| crystal | space group | functional | remark | result | experimental value |
|---|---|---|---|---|---|
| RhPtAu2 | P4mm | r2SCAN | - | E above hull 64 meV/atom; cohesive energy of the solid 4.44 eV/atom; density of states at the Fermi energy 0.62 per eV per atom; γ_band 5.80 mJ/(mol K²); volumetric mass density 17.86 g/cc; formation enthalpy with spin-orbit coupling 0.043 eV/atom | - |
| Ca70Mg20La10 glass | - | r2SCAN | a learned potential made the glass | DOS at EF 1.1 per eV per atom; Sommerfeld parameter γ without mass enhancement 3.1 ×10⁻⁴ k_B/K per atom | - |
| Ba7Rh2Ag2 | P-1 | r2SCAN | - | E above hull 50 meV/atom; cohesive energy of the solid 3.00 eV/atom; density of states at the Fermi energy 0.55 per eV per atom; γ_band 14.2 mJ/(mol K²); volumetric mass density 5.40 g/cc | - |
| GeTe | P3m1 | r2SCAN+rVV10 | - | E above hull 95 meV/atom; cohesive energy of the solid 3.26 eV/atom; density of states at the Fermi energy 0.10 per eV per atom; γ_band 0.48 mJ/(mol K²); volumetric mass density 5.38 g/cc; formation enthalpy with spin-orbit coupling 0.032 eV/atom | GeTe (R3m): cohesive energy = 589 kJ/mol (heats of formation), Sommerfeld coefficient = 1.32 mJ/(mol K²) (low-temperature calorimetry), density = 6.19 g/cm³ (298 K), formation enthalpy = -7.8 kcal/mol (298 K) |
| CdAlBiTe | R3m | PET-OMAD-S (machine-learned potential) | - | lowest zone-centre optic mode frequency (negative when imaginary) 31.04 cm-1; linear CTE α_avg (300 K) 8.334 ppm/°C; linear thermal expansion coefficient perpendicular to the c axis at 300 K 9.404 ppm/°C; linear expansion coefficient α∥c at 300 K 6.193 ppm/°C; Grüneisen constant γ at 300 K 0.841; constant-pressure heat capacity (Cp) at 300 K 95.80 J/(mol K) | - |
| MoNi3Pt12 | P4/mmm | r2SCAN | - | E above hull 31 meV/atom; cohesive energy of the solid 5.62 eV/atom; density of states at the Fermi energy 1.04 per eV per atom; γ_band 39.2 mJ/(mol K²); volumetric mass density 18.66 g/cc; formation enthalpy with spin-orbit coupling -0.127 eV/atom | - |
| AgBiP2Se6 | R-3 | r2SCAN+rVV10 | - | molar heat capacity at constant volume at 50 K 108 J/(mol K); molar heat capacity at constant volume at 100 K 169 J/(mol K); molar heat capacity at constant volume at 200 K 214 J/(mol K); molar heat capacity at constant volume at 298 K 231 J/(mol K); molar heat capacity at constant volume at 600 K 244 J/(mol K); molar heat capacity at constant volume at 1000 K 247 J/(mol K) | - |
| La4C5Cl2 | C2/m | r2SCAN | - | E above hull 13 meV/atom; cohesive energy of the solid 6.17 eV/atom; density of states at the Fermi energy 0.36 per eV per atom; γ_band 9.5 mJ/(mol K²); volumetric mass density 4.99 g/cc | - |